[r²SCAN] tetragonal Ir4Mg8Sr (I4/mmm, #139): number of electrons in occupied 5d states per Ir atom = 8.6, DOS-weighted average of E − E_F over occupied Ir 5d states = -2.25 eV
[r²SCAN] orthorhombic CaPtSb (Pnma, #62): number of electrons in occupied 5d states per Pt atom = 9.2, DOS-weighted average of E − E_F over occupied Pt 5d states = -3.37 eV, number of electrons in occupied 5s states per Sb atom = 1.7, DOS-weighted average of E − E_F over occupied Sb 5s states = -10.03 eV, number of electrons in occupied 5p states per Sb atom = 4.0, DOS-weighted average of E − E_F over occupied Sb 5p states = -3.50 eV
[r²SCAN] hexagonal Ba2MgSr6 (P-6m2, #187): number of electrons in occupied 5p states per Ba atom = 6.0, DOS-weighted average of E − E_F over occupied Ba 5p states = -14.54 eV
[r2SCAN+U] MnVSb2O8 (Cmmm): number of electrons in occupied 3d states per Mn atom = 4.9, DOS-weighted average of E − E_VBM over occupied Mn 3d states = -4.21 eV, number of electrons in occupied 3d states per V atom = 3.0, DOS-weighted average of E − E_VBM over occupied V 3d states = -2.19 eV, number of electrons in occupied 5s states per Sb atom = 0.7, DOS-weighted average of E − E_VBM over occupied Sb 5s states = -9.79 eV
[r²SCAN] tetragonal Ca2Ge3InPt4 (P-4m2, #115): number of electrons in occupied 4s states per Ge atom = 1.5, DOS-weighted average of E − E_F over occupied Ge 4s states = -9.22 eV, number of electrons in occupied 4p states per Ge atom = 3.0, DOS-weighted average of E − E_F over occupied Ge 4p states = -3.90 eV
[r²SCAN] tetragonal O5Sc2SeSr3 (P4/mmm, #123): number of electrons in occupied 3d states per Sc atom = 1.3, DOS-weighted average of E − E_VBM over occupied Sc 3d states = -3.18 eV, number of electrons in occupied 2p states per O atom = 5.1, DOS-weighted average of E − E_VBM over occupied O 2p states = -2.65 eV, number of electrons in occupied 4p states per Se atom = 5.3, DOS-weighted average of E − E_VBM over occupied Se 4p states = -1.02 eV
[r²SCAN] tetragonal Au3CoY4 (P4/mmm, #123): number of electrons in occupied 4d states per Y atom = 2.2, DOS-weighted average of E − E_F over occupied Y 4d states = -2.33 eV, number of electrons in occupied 3d states per Co atom = 7.8, DOS-weighted average of E − E_F over occupied Co 3d states = -1.92 eV, number of electrons in occupied 5d states per Au atom = 9.6, DOS-weighted average of E − E_F over occupied Au 5d states = -5.08 eV
[r²SCAN] tetragonal AgSn4 (P4/nbm, #125): number of electrons in occupied 4d states per Ag atom = 9.7, DOS-weighted average of E − E_F over occupied Ag 4d states = -5.52 eV, number of electrons in occupied 5s states per Sn atom = 1.7, DOS-weighted average of E − E_F over occupied Sn 5s states = -6.76 eV, number of electrons in occupied 5p states per Sn atom = 2.4, DOS-weighted average of E − E_F over occupied Sn 5p states = -3.22 eV
[r2SCAN+rVV10] monoclinic ordered GeSe1.5S0.5 (Cm, #8): number of electrons in occupied 4s states per Ge atom = 1.3, DOS-weighted average of E − E_VBM over occupied Ge 4s states = -9.32 eV, number of electrons in occupied 4p states per Ge atom = 2.2, number of electrons in occupied 4p states per Se atom = 4.4, DOS-weighted average of E − E_VBM over occupied Se 4p states = -2.05 eV, number of electrons in occupied 3p states per S atom = 4.5
[r2SCAN+rVV10] tetragonal Cu2NaSe4Ta (P-42m, #111): number of electrons in occupied 3d states per Cu atom = 9.7, DOS-weighted average of E − E_VBM over occupied Cu 3d states = -2.12 eV, number of electrons in occupied 5d states per Ta atom = 3.9, number of electrons in occupied 4p states per Se atom = 4.6, DOS-weighted average of E − E_VBM over occupied Se 4p states = -2.89 eV
[r2SCAN+rVV10] monoclinic Li3NpPu2Te6 (C2/m, #12): number of electrons in occupied 5s states per Te atom = 1.7, DOS-weighted average of E − E_VBM over occupied Te 5s states = -10.69 eV, number of electrons in occupied 5p states per Te atom = 4.6, DOS-weighted average of E − E_VBM over occupied Te 5p states = -2.32 eV
[r²SCAN] rhombohedral Co2GaY (R-3m, #166): number of electrons in occupied 4d states per Y atom = 1.9, DOS-weighted average of E − E_F over occupied Y 4d states = -2.35 eV, number of electrons in occupied 3d states per Co atom = 7.8, DOS-weighted average of E − E_F over occupied Co 3d states = -2.68 eV, number of electrons in occupied 4s states per Ga atom = 1.2, DOS-weighted average of E − E_F over occupied Ga 4s states = -7.44 eV
[r²SCAN] monoclinic MnPd3Pt4 (C2/m, #12): number of electrons in occupied 3d states per Mn atom = 5.4, DOS-weighted average of E − E_F over occupied Mn 3d states = -3.10 eV, number of electrons in occupied 4d states per Pd atom = 9.3, DOS-weighted average of E − E_F over occupied Pd 4d states = -2.69 eV, number of electrons in occupied 5d states per Pt atom = 9.0, DOS-weighted average of E − E_F over occupied Pt 5d states = -3.33 eV
[r2SCAN+rVV10] Y2MgSe (R-3m): number of electrons in occupied 4d states per Y atom = 2.3, DOS-weighted average of E − E_F over occupied Y 4d states = -1.94 eV, number of electrons in occupied 4p states per Se atom = 4.5, DOS-weighted average of E − E_F over occupied Se 4p states = -4.86 eV
[r2SCAN+rVV10] C40H24F4N2O8Rh2 (P-1): number of electrons in occupied 2p states per C atom = 2.6, DOS-weighted average of E − E_VBM over occupied C 2p states = -5.89 eV, number of electrons in occupied 2p states per O atom = 4.6, DOS-weighted average of E − E_VBM over occupied O 2p states = -5.21 eV, number of electrons in occupied 2p states per F atom = 5.0, DOS-weighted average of E − E_VBM over occupied F 2p states = -7.02 eV
[r2SCAN+rVV10] monoclinic C6H10Cl4N2Pt (P21/c, #14): number of electrons in occupied 2p states per N atom = 3.7, DOS-weighted average of E − E_VBM over occupied N 2p states = -4.94 eV, number of electrons in occupied 1s states per H atom = 0.7, DOS-weighted average of E − E_VBM over occupied H 1s states = -4.67 eV, number of electrons in occupied 5d states per Pt atom = 7.9, DOS-weighted average of E − E_VBM over occupied Pt 5d states = -3.83 eV
[r²SCAN] orthorhombic MgNZr3 (Cmcm, #63): number of electrons in occupied 4d states per Zr atom = 3.0, DOS-weighted average of E − E_F over occupied Zr 4d states = -1.72 eV, number of electrons in occupied 2p states per N atom = 4.1, DOS-weighted average of E − E_F over occupied N 2p states = -4.94 eV
[r²SCAN] orthorhombic Cu5Rh6Sb (Cmmm, #65): number of electrons in occupied 5p states per Sb atom = 3.2, DOS-weighted average of E − E_F over occupied Sb 5p states = -5.10 eV
[r²SCAN] monoclinic InP2Sc6Se3 (C2/m, #12): number of electrons in occupied 3p states per P atom = 4.1, DOS-weighted average of E − E_F over occupied P 3p states = -3.47 eV, number of electrons in occupied 4p states per Se atom = 4.8, DOS-weighted average of E − E_F over occupied Se 4p states = -4.64 eV
[r²SCAN] tetragonal La2Pd3Si4Zn (P-4m2, #115): number of electrons in occupied 5d states per La atom = 2.3, DOS-weighted average of E − E_F over occupied La 5d states = -2.66 eV, number of electrons in occupied 4f states per La atom = 0.2, DOS-weighted average of E − E_F over occupied La 4f states = -1.95 eV, number of electrons in occupied 4d states per Pd atom = 9.2, DOS-weighted average of E − E_F over occupied Pd 4d states = -4.06 eV
[r2SCAN+rVV10] C6H16N2O10Te2V2 (P-1): number of electrons in occupied 5p states per Te atom = 1.8, DOS-weighted average of E − E_VBM over occupied Te 5p states = -4.01 eV
[r²SCAN] orthorhombic AgBa2Zn5 (Cmcm, #63): number of electrons in occupied 5p states per Ba atom = 6.0, DOS-weighted average of E − E_F over occupied Ba 5p states = -13.82 eV, number of electrons in occupied 4d states per Ag atom = 9.9, DOS-weighted average of E − E_F over occupied Ag 4d states = -5.00 eV, number of electrons in occupied 3d states per Zn atom = 10, DOS-weighted average of E − E_F over occupied Zn 3d states = -7.35 eV
[r²SCAN] orthorhombic Al2GaNiRh2Ti3 (Amm2, #38): number of electrons in occupied 3d states per Ti atom = 2.8, DOS-weighted average of E − E_F over occupied Ti 3d states = -2.10 eV, number of electrons in occupied 3d states per Ni atom = 8.9, DOS-weighted average of E − E_F over occupied Ni 3d states = -2.31 eV, number of electrons in occupied 4d states per Rh atom = 8.3, DOS-weighted average of E − E_F over occupied Rh 4d states = -3.28 eV
[r2SCAN+rVV10] tetragonal Ga4GeSb2Se (I-42m, #121): number of electrons in occupied 4s states per Ga atom = 1.1, DOS-weighted average of E − E_VBM over occupied Ga 4s states = -6.78 eV, number of electrons in occupied 4p states per Ga atom = 1.9, number of electrons in occupied 4s states per Ge atom = 1.2, DOS-weighted average of E − E_VBM over occupied Ge 4s states = -8.66 eV, number of electrons in occupied 4p states per Ge atom = 2.9